Calculated properties

Within HSE06 hybrid DFT, CaPt2Ge2 (I4/mmm) is found to have an atomic volume of 19.0 Å^3/atom.
Within r²SCAN+rVV10, C17H17N3O (P21) is found to have a calculated Eg^dir of 3.71 eV.